DFT results

compound & symmetry & method & remark & result \\
\hline
trigonal Ni$_{2}$Pd & P$\bar{3}$m1 & PBEsol & - & unit cell volume 35.99 Å³; number of atoms in the cell 3; volume per atom 12.00 Å³ \\
tetragonal FePb$_{2}$ & P4$_{2}$/mnm & HSE06 & not the ground state & unit cell volume (6 atoms) 167.3 Å³; volume per atom 27.89 Å³ \\
monoclinic Cu$_{2}$O$_{10}$PtRa$_{3}$Y$_{2}$ & C2/m & r²SCAN & - & unit cell volume (36 atoms) 537.5 Å³ \\
Ag24Mg7SnF48 & P-1 & r²SCAN & - & unit cell volume (80 atoms) 1071 Å³ \\